Simulation summary

We ran r²SCAN on LiTl$_2$ScF$_6$ (Fm$\bar{3}$m, cubic) and found that its nearest-neighbour Sc–F distance is 2.03 angstrom, its nearest-neighbour Li–F distance is 2.14 angstrom and its nearest-neighbour Tl–F distance is 2.95 angstrom.

When YZr4N4 (I4/m) is calculated with r²SCAN, the nearest-neighbour Zr–N distance is 2.21 angstrom and the nearest-neighbour Y–N distance is 2.41 angstrom.

We ran r²SCAN on CeAg2TeO6 (R-3) and found that its nearest-neighbour Te–O distance is 1.93 angstrom, its nearest-neighbour Ce–O distance is 2.26 angstrom and its nearest-neighbour Ag–O distance is 2.33 angstrom.

When Y$_4$NiIn$_3$ (P4/mmm, tetragonal) is calculated with r²SCAN, the nearest-neighbour Y–Ni distance is 2.94 angstrom and the nearest-neighbour Y–In distance is 3.27 angstrom.

We ran r²SCAN on Sr2MgAu3Sn4 (P-4m2) and found that its nearest-neighbour Au–Sn distance is 2.69 angstrom, its nearest-neighbour Mg–Sn distance is 2.84 angstrom and its nearest-neighbour Sr–Au distance is 3.50 angstrom.

We ran r²SCAN on CrTa$_2$O$_6$ (P4$_2$/mnm, tetragonal) and found that its nearest-neighbour Cr–O distance is 1.97 angstrom and its nearest-neighbour Ta–O distance is 2.00 angstrom.

When Sr3Ag8Al3 (C2/m) is calculated with r²SCAN, the nearest-neighbour Ag–Al distance is 2.58 angstrom and the nearest-neighbour Sr–Ag distance is 3.11 angstrom.

We ran r2SCAN+rVV10 on C$_{13}$H$_8$BrNO$_3$S (P$\bar{1}$, triclinic) and found that its nearest-neighbour C–H distance is 1.08 angstrom, its nearest-neighbour O–N distance is 1.23 angstrom, its nearest-neighbour C–O distance is 1.24 angstrom, its smallest carbon–carbon separation d$_{min}$ is 1.35 angstrom, its nearest-neighbour C–S distance is 1.70 angstrom and its nearest-neighbour C–Br distance is 1.88 angstrom.

When Sn$_3$O$_4$ (P2$_1$/c, monoclinic) is calculated with r2SCAN+rVV10, the nearest-neighbour Sn–O distance is 2.06 angstrom.

We ran r2SCAN+U on Ag$_2$ZnMnO$_4$ (P2/m, monoclinic) and found that its nearest-neighbour Mn–O distance is 1.90 angstrom, its nearest-neighbour Zn–O distance is 2.05 angstrom and its nearest-neighbour Ag–O distance is 2.08 angstrom.

We ran r²SCAN on V$_4$Ru$_5$Cu (P4/mmm, tetragonal) and found that its nearest-neighbour V–Ru distance is 2.47 angstrom and its nearest-neighbour Ru–Cu distance is 2.60 angstrom.

When In$_{14}$GaSn (P4/mmm, tetragonal) is calculated with r²SCAN, the nearest-neighbour In–Ga distance is 3.22 angstrom, the smallest indium–indium separation d$_{min}$ is 3.25 angstrom and the nearest-neighbour In–Sn distance is 3.28 angstrom.